Simulation summary

Mg2Cd3Se2Te3 (Cm)
functional: PBEsol
volume of the unit cell: 618.4 Å³
number of formula units Z: 2

Y2Pd6As3 (P-62m)
functional: r2SCAN
unit cell volume: 201.0 Å³
number of formula units Z: 1

Lu2RuZn (P4/mmm)
functional: r2SCAN
volume of the conventional unit cell (4 atoms): 77.00 Å³

B2 IrAl
functional: optB86b-vdW
cell volume V: 27.15 Å³
number of atoms in the cell: 2

AlB2-type TiB2
functional: PBEsol
conventional cell volume (3 atoms): 25.13 Å³

Li3Ge (Fm-3m)
functional: PBEsol
cell volume: 233.6 Å³
number of formula units Z: 4

ThPdP2 (I-4m2)
functional: r2SCAN
volume of the conventional unit cell (8 atoms): 158.6 Å³
volume per atom: 19.82 Å³

Zn2TiGeO6 (R3)
functional: WC
volume of the conventional unit cell (hexagonal axes): 298.6 Å³
number of atoms in the cell: 30

In2AlGaSe6 (R3)
functional: PBE+D3(BJ)
unit cell volume (hexagonal axes): 699.2 Å³
number of formula units Z: 3

wurtzite BP (P63mc)
functional: r2SCAN
unit cell volume: 46.69 Å³
number of atoms in the cell: 4

PoSe2 (R-3m)
functional: r2SCAN+rVV10
cell volume (hexagonal axes, Z = 3): 268.3 Å³

Ti3Pd2PtIn3 (P-62m)
functional: HSE06
unit cell volume (9 atoms): 157.9 Å³

Si3C (R3m)
functional: r2SCAN
volume of the conventional unit cell (hexagonal axes): 176.3 Å³
number of atoms in the cell: 12

Ge2ZrSnO6 (Pm)
functional: HSE06
unit-cell volume (Z = 1): 139.8 Å³

NaCl-type NaBr
functional: r2SCAN+D3(BJ)
volume of the conventional unit cell: 204.7 Å³
number of atoms in the cell: 8

L10 PtHg
functional: vdW-DF3-opt2
volume of the conventional unit cell (Z = 1): 35.28 Å³
volume per atom: 17.64 Å³

Ba2ThAg2Se5 (C2/m)
functional: HSE06
unit-cell volume (20 atoms): 585.8 Å³

Ba2HfZrO6 (Fm-3m)
functional: LDA
volume of the conventional unit cell: 567.3 Å³
number of formula units Z: 4

Sb3Ga3N4As2 (P3m1)
functional: PET-MAD-S 1.6 (machine-learned potential)
conventional cell volume: 232.3 Å³
number of formula units Z: 1

ordered GeS0.5Se0.5 (Pmc21)
functional: rev-vdW-DF2
unit-cell volume: 356.0 Å³
number of atoms in the cell: 16

Ca2CdO3 (P-3m1)
functional: MACE-MPA-0 (machine-learned potential)
unit-cell volume: 83.42 Å³
number of formula units Z: 1
volume per atom: 13.90 Å³

Zn16SnSi16Sb31 (C2)
functional: HSEsol
cell volume: 3434 Å³
number of atoms in the cell: 128

Co2Al13Pb (Amm2)
functional: PET-OMat-S (machine-learned potential)
unit cell volume: 526.7 Å³
number of atoms in the cell: 32

Sc2Fe3Ge2Si3 (P4/mnc)
functional: r2SCAN
unit-cell volume: 559.2 Å³
number of atoms in the cell: 40